Simulation summary

GeMg4Pd2Sn (No. 187)
functional: LDA
remark: doubtful: it includes the strain energy of another functional's geometry
ΔEf: -0.5 eV/atom

Ir3Pt3V2 (No. 6)
functional: r²SCAN
avg. Bader vol. (V): 8.7 Å³
avg. Bader vol. (Ir): 15.9 Å³
avg. Bader vol. (Pt): 16.1 Å³

C6O2F4 (P21/c)
functional: r2SCAN+rVV10
G: 6 GPa
E: 15 GPa

AgAl2LaPt2 (No. 66)
functional: PET-OMAD-S (machine-learned potential)
frequency of the lowest Γ-point optical mode (negative values denote imaginary frequencies): -34.69 cm^-1

Ca7NaNi15O40P (No. 6)
functional: r2SCAN+U
density: 3.69 g cm⁻³
N(EF): 0.128 per eV per atom

Be2MgTe3 (No. 9), (010) face, film 18.9 angstroms in thickness
functional: HISS
remark: doubtful: it includes the strain energy of another functional's geometry
E_surf: 0.4 J m⁻²

F6SrZn2 (No. 12)
functional: r²SCAN
Fröhlich coupling constant α for electrons: 4.59
conduction-band polaron binding energy: 205 meV
conduction-band polaron mass: 1.8 m_e
Fröhlich coupling constant α for holes: 16.9
average LO phonon energy: 42 meV

LiPu4Tl5 (No. 123)
functional: r²SCAN
ΔEf: -0.3 eV/atom

CaMgIn4S8 (R3m), at 300 K
functional: r²SCAN
size of cubic forces relative to harmonic forces in per cent for classical thermal motion: 20
four-phonon percentage of the total scattering rate of heat-carrying phonons: 8
percentage contribution of tunneling to thermal conductivity: 15

Cd4ZnSe5 (R3m), Zn vacancy
functional: r2SCAN+rVV10 with HSE06 band edges
trap level Et − Ev (+2/0): 0.28 eV
trap depth Ec − Et (+2/0): 1.29 eV
trap level Et − Ev (−1/−2): 0.83 eV
trap depth Ec − Et (−1/−2): 0.74 eV

Sr2Pd3P3 (Immm), (116) surface, ending in 2 P over Pd
functional: r²SCAN
E_surf: 0.8 J m⁻²

P2S6ScTl (No. 43)
functional: r2SCAN+rVV10
avg. Bader vol. (Tl): 31.4 Å³
avg. Bader vol. (Sc): 10.2 Å³
avg. Bader vol. (P): 11.1 Å³
avg. Bader vol. (S): 32.4 Å³